DFT results

Fe4Si [I4/m] by r2SCAN meta-GGA -> net magnetic moment 2.01 μB/atom
V5CrFe2 [I4/mmm, No. 139] by r2SCAN meta-GGA -> net magnetic moment 0.16 μB/atom
GdScSi [I4/mmm, No. 139], (001) in-plane biaxial strain of +4.5%, no out-of-plane cell relaxation by r2SCAN meta-GGA -> net magnetic moment 2.69 μB/atom
TiIr2O7 [C2/c, No. 15] by r²SCAN+rVV10 -> net magnetic moment 0.00 μB/atom
Y3InO6 [R-3, No. 148] by HSE06 hybrid DFT -> net magnetic moment 0.00 μB/atom
Ni2Ru3Rh6 [P-1, No. 2] by r2SCAN meta-GGA -> net magnetic moment 0.00 μB/atom
YCo [Pm-3m, No. 221] by r2SCAN meta-GGA -> net magnetic moment 0.00 μB/atom; vs lab value: YCo (amorphous): saturation moment per atom = 0.3 μB (film, 4.2 K)
Li3UO4 [I4/mmm, No. 139] by TASK -> net magnetic moment 0.12 μB/atom
Re2CoGa [F-43m, No. 216], fixed Mn2CoGa cell by DFT-LDA -> net magnetic moment 0.36 μB/atom
Sn4As2Se [P-3m1] by r²SCAN+rVV10 -> net magnetic moment 0.00 μB/atom
Mg5Ga2 [Ibam, No. 72] by r2SCAN meta-GGA -> net magnetic moment 0.00 μB/atom
AlBPN [R3m, No. 160] by r2SCAN meta-GGA -> net magnetic moment 0.00 μB/atom